tetragonal CuZrY2 (P4/mmm) by r2SCAN → magnetic moment 0.00 μB per atom